Computed values

Calculations on LuSI in #59 with r2SCAN+rVV10 yield a volume of 32.1 Å^3/atom.
Calculations on KLiNpCl<sub>5</sub> in #15 with r2SCAN+rVV10 yield a Np local moment of 3.68 μ_B.